Simulation summary

TaNb2W3 (space group P2/m) was studied in HSEsol, where its unit cell volume (Z = 1) equals 98.06 Å³.

CeS2 (space group Fm-3m) was studied in DFT-r2SCAN, where its unit cell volume equals 281.2 Å³ and its number of formula units Z equals 4.

Within PET-OMat-S (machine-learned potential), Cu2MnGeSe4 (space group I-42m) is found to have a unit cell volume (Z = 2) of 364.9 Å³.

Within rev-vdW-DF2, MgAg6Al (space group P4/mmm) is found to have a unit cell volume (Z = 1) of 136.4 Å³.

ordered Cd0.5Hg0.5Se0.5Te0.5 (space group R3m) was studied in MACE-MPA-0+D3(BJ) (machine-learned potential), where its unit cell volume (hexagonal axes) equals 384.9 Å³ and its number of atoms in the cell equals 12.

Within DFT-r2SCAN, mullite-type Bi2Fe2Al2O9 is found to have a unit cell volume of 388.5 Å³ and a number of atoms in the cell of 30.

Within PET-OMat-S (machine-learned potential), D03 Fe3Ga is found to have a unit cell volume (Z = 4) of 190.1 Å³.

InRhF6 (space group C2/m) was studied in r2SCAN+rVV10, where its unit cell volume equals 206.4 Å³ and its number of atoms in the cell equals 16.

EuAgScS3 (space group C2/m) was studied in DFT-r2SCAN, where its unit cell volume equals 507.1 Å³, its number of atoms in the cell equals 24 and its volume per atom equals 21.13 Å³.

CaNi2As2 (space group I4/mmm) was studied in DFT-r2SCAN, where its unit cell volume equals 163.3 Å³ and its number of formula units Z equals 2.

Within PET-OMAD-S (machine-learned potential), In4PNSb2 (space group R3m) is found to have a unit cell volume (hexagonal axes, 24 atoms) of 644.5 Å³.

Within DFT-r2SCAN, Ca2PoTe (space group P4/mmm) is found to have a unit cell volume of 134.8 Å³ and a number of formula units Z of 1.